Simulation summary

Crystal & Symmetry & Method & Result \\
\hline
Zn4SSe2Te & Pmm2 & DFT (r2SCAN) & volume of the unit cell 186.2 Å³; number of atoms in the cell 8; volume per atom 23.28 Å³ \\
Pb2Ge3C5 & C2 & MACE-MPA-0 (machine-learned potential) & volume of the unit cell (20 atoms) 285.6 Å³ \\
magnesium nickel phosphide Mg$_2$Ni$_3$P & R-3m, rhombohedral & DFT (PBE) & volume of the unit cell (hexagonal axes, 18 atoms) 234.2 Å³ \\
rhombohedral Bi$_2$Te$_3$ & R-3m, rhombohedral & SCAN & volume of the unit cell (hexagonal axes, Z = 3) 537.6 Å³ \\
orthorhombic BaSrHf₂O₆ & Amm2 & SevenNet-0 (machine-learned potential) & volume of the unit cell 290.2 Å³; number of formula units Z 2 \\
Rb$_3$NpO$_4$(OH)$_2$·H$_2$O & P2$_1$/c, monoclinic & DFT (r2SCAN) & volume of the unit cell 878.4 Å³; number of atoms in the cell 60 \\
SnPbSi$_8$Ge$_8$C$_2$ & P1, triclinic & DFT (r2SCAN) & volume of the unit cell 402.5 Å³; number of formula units Z 1 \\
manganese iron fluoride Mn$_2$Fe$_3$F$_{15}$ & C2, monoclinic & r2SCAN+U & volume of the unit cell (Z = 4) 1012 Å³ \\